CaV2O6 (space group C2/m) | hybrid DFT (HSE06) (remark: doubtful: it includes the strain energy of another functional's geometry) | E_f: -2.69 eV per atom; vs experiment: formation enthalpy = -2329.3 kJ/mol (single crystal, 298 K)
Na2MgIn (space group F-43m) | DFT (r2SCAN) | E_f: -0.13 eV per atom
Ni8Rh6Pt (space group P-1) | DFT (r2SCAN) | E_f: 0.00 eV per atom
β-AgAlO₂ | vdW-DF-C09 (remark: doubtful: it includes the strain energy of another functional's geometry) | E_f: -1.98 eV per atom